DFT results

MgZrCu2 in P63/mmc, hexagonal was studied in r²SCAN, where its Drude plasma frequency equals 3.77 eV, its √⟨v_F²⟩ equals 4.13 ×10⁵ m/s, its product of electrical resistivity ρ and carrier mean free path λ equals 15.5 ×10⁻¹⁶ Ω m², its ω_p,min equals 3.61 eV, its maximum plasma energy ħω_p equals 4.06 eV and its figure of merit ρλ along the optimal transport axis equals 13.6 ×10⁻¹⁶ Ω m². TaV2W2 in R-3m was studied in r²SCAN, where its Drude plasma frequency equals 5.39 eV, its √⟨v_F²⟩ equals 4.00 ×10⁵ m/s, its product of electrical resistivity ρ and carrier mean free path λ equals 7.68 ×10⁻¹⁶ Ω m², its ω_p,min equals 5.38 eV, its maximum plasma energy ħω_p equals 5.41 eV and its figure of merit ρλ along the optimal transport axis equals 7.65 ×10⁻¹⁶ Ω m². SrPdGaSn in R3m was studied in r²SCAN, where its Drude plasma frequency equals 4.67 eV, its √⟨v_F²⟩ equals 6.96 ×10⁵ m/s, its product of electrical resistivity ρ and carrier mean free path λ equals 17.1 ×10⁻¹⁶ Ω m², its ω_p,min equals 3.50 eV, its maximum plasma energy ħω_p equals 5.15 eV and its figure of merit ρλ along the optimal transport axis equals 14.6 ×10⁻¹⁶ Ω m². Within r²SCAN, FePdCu in C2/m, monoclinic is found to have a Drude plasma frequency of 6.16 eV, a √⟨v_F²⟩ of 6.39 ×10⁵ m/s, a product of electrical resistivity ρ and carrier mean free path λ of 9.93 ×10⁻¹⁶ Ω m², an ω_p,min of 5.67 eV, a maximum plasma energy ħω_p of 6.43 eV and a figure of merit ρλ along the optimal transport axis of 8.11 ×10⁻¹⁶ Ω m².